Within r2SCAN, SrGa2P2 (P2/m) is found to have a volume of 22 A^3/atom.
Ca2MnCl6 (Pnnm, no. 58) was studied in r2SCAN+U+rVV10, where its volume equals 26 A^3/atom.
Pb4O2F2IBr (Cmm2, no. 35) was studied in SevenNet-0+D3(BJ) (machine-learned potential), where its volume equals 23 A^3/atom.
Within r2SCAN+rVV10, KSc(C2O4)2·2H2O (P6222, no. 180) is found to have a volume of 13 A^3/atom.
Within vdW-DF2, In4Al2P3Sb2As (R3, no. 146) (ε_biax = -2.25% in the (10-10) plane) is found to have a volume of 29 A^3/atom.
Within PBEsol, CoAg4Cu5 (P3m1, no. 156) is found to have a volume of 14 A^3/atom.
LiNbO3-type ZnTiO3 (+3.6% strain applied along the [0001] axis) was studied in HSE06, where its volume equals 10 A^3/atom.
Ni6Ga4AlIn (I4/mmm, no. 139) was studied in r2SCAN, where its volume equals 12 A^3/atom.
Within r2SCAN, MgIn2P2 (P63/mmc, no. 194) is found to have a volume of 23 A^3/atom.
Ba4Ir3Si20 (Pm-3n, no. 223) was studied in r2SCAN, where its volume equals 21 A^3/atom.
Sc3CoAl4 (Im-3m, no. 229) was studied in PBEsol, where its volume equals 17 A^3/atom.
Ti2Rh4Ni2B (I4/mmm) (+1% uniaxial strain along [110]) was studied in PBEsol, where its volume equals 12 A^3/atom.
A random alloy of Ge0.733Hg0.267Te (R3m) was studied in r2SCAN+rVV10, where its volume equals 27 A^3/atom.
LaHf5 (P-62m) was studied in r2SCAN, where its volume equals 24 A^3/atom.
Within PBEsol, La2Zn2AsP (C2/m) is found to have a volume of 21 A^3/atom.
Within r2SCAN+rVV10, RhSF (P3m1, no. 156) is found to have a volume of 15 A^3/atom.
AgZn4Ga2 (P1, no. 1) was studied in r2SCAN, where its volume equals 17 A^3/atom.
Fe15GaAl4 (P4/mmm, no. 123) was studied in r2SCAN, where its volume equals 12 A^3/atom.
Within r2SCAN, Mg6Pt5Zn (P2/m, no. 10) is found to have a volume of 16 A^3/atom.
Within HSE06+D3, In2SeSH2 (P1, no. 1) (superlattice period 1 + 1) is found to have a volume of 24 A^3/atom.
PtPSe4 (C2/m, no. 12) was studied in r2SCAN+rVV10, where its volume equals 21 A^3/atom.
Cu2CdSiS2Te2 (C2, no. 5) (-2% strain applied along the [001] axis) was studied in HSE06, where its volume equals 23 A^3/atom.
Within r2SCAN, CrPt8 (I4/mmm, no. 139) is found to have a volume of 15 A^3/atom.
Mg3Ag2Ga2 (Immm, no. 71) was studied in r2SCAN, where its volume equals 18 A^3/atom.
Within r2SCAN+rVV10, C13H11ClO3S (P-1, no. 2) is found to have a volume of 10 A^3/atom.
Within HSE06, CuGa2AsS2 (I-4m2, no. 119) is found to have a volume of 20 A^3/atom.
Ni(H2PO4)2·2H2O (P21/c, no. 14) was studied in r2SCAN+U+rVV10, where its volume equals 9 A^3/atom.
Within PBEsol, Sn5Se4Te (I4/mmm, no. 139) is found to have a volume of 27 A^3/atom.
Ir21B6Sn2 (Fm-3m) (at 20 GPa) was studied in PET-MAD-S 1.6 (machine-learned potential), where its volume equals 12 A^3/atom.
PtBi6Te2 (P-3m1) was studied in r2SCAN+D4, where its volume equals 32 A^3/atom.
Within r2SCAN, Ta3Te5 (C2/m) is found to have a volume of 28 A^3/atom.
Within MACE-MPA-0 (machine-learned potential), Y3LuB4 (Cm) (-0.8% biaxial strain in the (001) plane) is found to have a volume of 18 A^3/atom.